Calculated properties

Crystal & Symmetry & System & Functional & Remark & Result \\
\hline
CaYPd2P2 & P-3m1 & - & r²SCAN & - & bulk resistivity times mean free path along the axis where the product is largest 964 ×10⁻¹⁶ Ω m² \\
Hf2In4Ga & P4/mbm & - & r²SCAN & - & nearest-neighbour bond length d(Hf–Ga) 2.86 Å; nearest-neighbour bond length d(In–Ga) 3.01 Å \\
C$_{10}$H$_{24}$AlNO & P$\bar{1}$ & - & r²SCAN+rVV10 & - & formation enthalpy -0.20 eV atom⁻¹ \\
rock-salt tin monoselenide & - & uniaxial strain ∥ [111]: -4.5%, transverse dimensions constant & PET-OMat-S (machine-learned potential) & - & lowest ω$_{opt}$(Γ) (< 0 if imaginary) 27.64 cm-1 \\
PdCu$_3$Zn$_4$ & I4/mmm & - & r²SCAN & - & imaginary part of the interband dielectric function at 3 eV 8.7; imaginary part of the interband dielectric function at 5 eV 6.2 \\
Pb5SO8 & P21/c & -2% biaxial strain in the (001) plane & HSE06 & - & calculated band-gap energy 3.31 eV \\
IrSbSe4 & C2/m & electrons & HSE06 with spin–orbit coupling & - & maximum S²σ/τ at 300 K 27 ×10¹⁰ W/(m K² s); maximum S²σ/τ at 600 K 52 ×10¹⁰ W/(m K² s); maximum S²σ/τ at 900 K 66 ×10¹⁰ W/(m K² s) \\
Hf2GaN & P63/mmc & - & PET-OMat-S (machine-learned potential) & - & lowest ω$_{opt}$(Γ) (< 0 if imaginary) 54.56 cm-1 \\
Ba$_4$GeSI$_2$ & P2/m & - & r²SCAN+rVV10 & - & DOS at E$_F$ 0.062 per eV per atom \\
iron(III) niobate (FeNbO$_4$) & Pnc2 & - & BLYP+U & not the ground state & largest on-site spin moment 4.253 μB \\
YIrSi & P2$_1$3 & - & r²SCAN & - & lowest E$_f$ (antisite pair) 2.77 eV \\
FrNa$_2$Cu$_3$P$_2$ & R$\bar{3}$m & - & r²SCAN & - & calculated band-gap energy 0.56 eV \\